DFT results

According to GGA-PBEsol, TlYTe₂ [#166] has an absolute entropy at 298.15 K of 198.16 J/(mol K).